Simulation summary

r²SCAN run on hexagonal RbAgSeO₄ (space group P6₃) finished: electron DOS effective mass = 0.48 m0, effective DOS N_c (T = 300 K) = 8.4e+18 cm^-3, energy separation to the next conduction band = 1.14 eV, hole effective mass = 4.0 m0, m_dh* = 14 m0, N_V (300 K) = 1.3e+21 cm^-3
r²SCAN run on LiTlTiF6 (space group P312) finished: electron DOS effective mass = 34 m0, effective DOS N_c (T = 300 K) = 5e+21 cm^-3, energy separation to the next conduction band = 0.00 eV, hole effective mass = 1.5 m0, m_dh* = 1.7 m0, N_V (300 K) = 5.3e+19 cm^-3
r2SCAN+rVV10 run on monoclinic Rb₂GeOSe₂ (space group C2/m) finished: electron DOS effective mass = 0.40 m0, effective DOS N_c (T = 300 K) = 6.3e+18 cm^-3, energy separation to the next conduction band = 1.42 eV, hole effective mass = 2.6 m0, m_dh* = 3.2 m0, N_V (300 K) = 1.5e+20 cm^-3
r2SCAN+rVV10 run on rhombohedral LaZnGeBr (space group R3̄m) finished: electron DOS effective mass = 1.4 m0, effective DOS N_c (T = 300 K) = 4.1e+19 cm^-3, energy separation to the next conduction band = 0.61 eV, hole effective mass = 1.6 m0, m_dh* = 2.9 m0, N_V (300 K) = 1.2e+20 cm^-3
r²SCAN run on monoclinic UFeH₆ (space group C2/m) finished: electron DOS effective mass = 8.0 m0, effective DOS N_c (T = 300 K) = 5.7e+20 cm^-3, gap to the next-higher conduction band in the same spin channel = 0.10 eV, energy separation to the opposite-spin conduction band minimum = 0.83 eV, hole effective mass = 6.3 m0, m_dh* = 8.5 m0
r²SCAN run on monoclinic YCuW₂O₈ (space group P2/c) finished: electron DOS effective mass = 4.3 m0, effective DOS N_c (T = 300 K) = 2.2e+20 cm^-3, energy separation to the next conduction band = 0.00 eV, hole effective mass = 3.1 m0, m_dh* = 3.1 m0, N_V (300 K) = 1.4e+20 cm^-3
r2SCAN+rVV10 run on monoclinic Ca₄PBr₅ (space group C2/m) finished: electron DOS effective mass = 0.89 m0, effective DOS N_c (T = 300 K) = 2.1e+19 cm^-3, energy separation to the next conduction band = 0.52 eV, hole effective mass = 1.1 m0, m_dh* = 2.4 m0, N_V (300 K) = 9.4e+19 cm^-3
r2SCAN+rVV10 run on orthorhombic ordered ZrI₀.₅Br₂.₅ (space group Amm2) finished: electron DOS effective mass = 2.9 m0, effective DOS N_c (T = 300 K) = 1.2e+20 cm^-3, energy separation to the next conduction band = 0.22 eV, hole effective mass = 0.29 m0, m_dh* = 3.1 m0, N_V (300 K) = 1.4e+20 cm^-3
r²SCAN run on monoclinic Sr₂(PO₄)I (space group P2₁/c) finished: electron DOS effective mass = 0.42 m0, effective DOS N_c (T = 300 K) = 6.8e+18 cm^-3, energy separation to the next conduction band = 0.80 eV, hole effective mass = 1.7 m0, m_dh* = 4.0 m0, N_V (300 K) = 2e+20 cm^-3
r²SCAN run on monoclinic RbScAs₂O₇ (space group P2₁/c) finished: electron DOS effective mass = 0.60 m0, effective DOS N_c (T = 300 K) = 1.2e+19 cm^-3, energy separation to the next conduction band = 0.49 eV, hole effective mass = 5.8 m0, m_dh* = 5.8 m0, N_V (300 K) = 3.5e+20 cm^-3
r2SCAN+U+rVV10 run on tetragonal K₂MoOCl₅ (space group I4mm) finished: electron DOS effective mass = 4.9 m0, effective DOS N_c (T = 300 K) = 2.7e+20 cm^-3, gap to the next-higher conduction band in the same spin channel = 0.03 eV, hole effective mass = 1.6 m0, m_dh* = 4.7 m0, N_V (300 K) = 2.6e+20 cm^-3
r2SCAN+rVV10 run on monoclinic K₃Nd₂AcTe₆ (space group C2/m) finished: electron DOS effective mass = 1.2 m0, effective DOS N_c (T = 300 K) = 3.2e+19 cm^-3, energy separation to the next conduction band = 0.26 eV, hole effective mass = 0.67 m0, m_dh* = 1.1 m0, N_V (300 K) = 3.1e+19 cm^-3
r²SCAN run on orthorhombic CaY₂F₈ (space group Fmm2) finished: electron DOS effective mass = 0.64 m0, effective DOS N_c (T = 300 K) = 1.3e+19 cm^-3, energy separation to the next conduction band = 0.53 eV, hole effective mass = 24 m0, m_dh* = 22 m0, N_V (300 K) = 2.5e+21 cm^-3
r2SCAN+rVV10 run on triclinic C₁₃H₁₆FN₅O₂S₂ (space group P1̄) finished: electron DOS effective mass = 11 m0, effective DOS N_c (T = 300 K) = 9.7e+20 cm^-3, energy separation to the next conduction band = 0.00 eV, hole effective mass = 24 m0, m_dh* = 14 m0, N_V (300 K) = 1.3e+21 cm^-3
r²SCAN run on hexagonal Ca₄Cu₃Zn₂As₅ (space group P6₃/mmc) finished: electron DOS effective mass = 0.43 m0, effective DOS N_c (T = 300 K) = 7.1e+18 cm^-3, energy separation to the next conduction band = 0.00 eV, hole effective mass = 0.25 m0, m_dh* = 0.55 m0, N_V (300 K) = 1e+19 cm^-3
r²SCAN run on rhombohedral Ba₂BiNbO₆ (space group R3̄) finished: electron DOS effective mass = 1.4 m0, effective DOS N_c (T = 300 K) = 4.1e+19 cm^-3, energy separation to the next conduction band = 0.28 eV, hole effective mass = 0.43 m0, m_dh* = 0.73 m0, N_V (300 K) = 1.6e+19 cm^-3